Calculations on amorphous Ge28Se62S10 with r2SCAN+rVV10 (remark: a learned potential made the glass; its conductivities tend to be high) yield a Cahill-Pohl minimum thermal conductivity at room temperature of 0.25 W m-1 K-1, a Cahill–Pohl κ$_{min}$(T → ∞) of 0.25 W m-1 K-1, a longitudinal sound velocity v$_l$ of 2.11 km/s and a transverse sound speed c$_T$ of 1.15 km/s. With r2SCAN+rVV10, we obtain for amorphous Sn$_{0.64}$Zn$_{0.36}$O$_{1.64}$ (remark: a learned potential made the glass) a Cahill-Pohl minimum thermal conductivity at room temperature of 0.96 W m-1 K-1, a Cahill–Pohl κ$_{min}$(T → ∞) of 1.1 W m-1 K-1, a longitudinal sound velocity v$_l$ of 5.20 km/s and a transverse sound speed c$_T$ of 2.63 km/s. With r2SCAN+rVV10, we obtain for amorphous In$_{0.67}$Sn$_{0.33}$O$_{1.665}$ (remark: a learned potential made the glass) a Cahill-Pohl minimum thermal conductivity at room temperature of 0.91 W m-1 K-1, a Cahill–Pohl κ$_{min}$(T → ∞) of 1.0 W m-1 K-1, a longitudinal sound velocity v$_l$ of 5.11 km/s and a transverse sound speed c$_T$ of 2.54 km/s. With r2SCAN+rVV10, we obtain for amorphous Hf$_{0.78}$Y$_{0.22}$O$_x$N$_y$ (N/(N+O) = 0.47) (remark: a learned potential made the glass) a Cahill-Pohl minimum thermal conductivity at room temperature of 0.87 W m-1 K-1, a Cahill–Pohl κ$_{min}$(T → ∞) of 0.95 W m-1 K-1, a longitudinal sound velocity v$_l$ of 4.77 km/s and a transverse sound speed c$_T$ of 2.50 km/s. Calculations on amorphous Ga$_{0.34}$In$_{0.33}$Zn$_{0.33}$O$_{1.335}$ with r2SCAN+rVV10 (remark: a learned potential made the glass) yield a Cahill-Pohl minimum thermal conductivity at room temperature of 0.94 W m-1 K-1, a Cahill–Pohl κ$_{min}$(T → ∞) of 1.1 W m-1 K-1, a longitudinal sound velocity v$_l$ of 5.06 km/s and a transverse sound speed c$_T$ of 2.60 km/s. With r2SCAN+rVV10, we obtain for amorphous Hf$_{0.77}$Si$_{0.23}$O$_x$N$_y$ (N/(N+O) = 0.29) (remark: a learned potential made the glass) a Cahill-Pohl minimum thermal conductivity at room temperature of 0.93 W m-1 K-1, a Cahill–Pohl κ$_{min}$(T → ∞) of 1.0 W m-1 K-1, a longitudinal sound velocity v$_l$ of 4.82 km/s and a transverse sound speed c$_T$ of 2.55 km/s. With r2SCAN+rVV10, we obtain for amorphous H$_{17}$N$_{15}$O$_{10}$Si$_{58}$ (2.235 g/cc) (remark: a learned potential made the glass) a Cahill-Pohl minimum thermal conductivity at room temperature of 1.1 W m-1 K-1, a Cahill–Pohl κ$_{min}$(T → ∞) of 1.4 W m-1 K-1, a longitudinal sound velocity v$_l$ of 7.00 km/s and a transverse sound speed c$_T$ of 4.07 km/s. Calculations on amorphous In$_{0.5}$Si$_{0.3}$Zn$_{0.2}$O$_{1.55}$ with r2SCAN+rVV10 (remark: a learned potential made the glass) yield a Cahill-Pohl minimum thermal conductivity at room temperature of 0.93 W m-1 K-1, a Cahill–Pohl κ$_{min}$(T → ∞) of 1.0 W m-1 K-1, a longitudinal sound velocity v$_l$ of 5.10 km/s and a transverse sound speed c$_T$ of 2.61 km/s.